DFT results

compound & space group & functional & result \\
\hline
rhombohedral Zn$_{2}$Ga$_{2}$O$_{5}$ & R3m, rhombohedral & r2SCAN meta-GGA & constant-volume specific heat capacity at 298 K 0.493 J g⁻¹ K⁻¹ \\
BiNbO$_{4}$ (010)/Ta$_{3}$N$_{5}$ (110) stack & - & r2SCAN+rVV10 with HSE06 band edges & E$_{v}$(BiNbO$_{4}$) - E$_{v}$(Ta$_{3}$N$_{5}$) -1.45 eV; E$_{c}$(BiNbO$_{4}$) - E$_{c}$(Ta$_{3}$N$_{5}$) 0.459 eV \\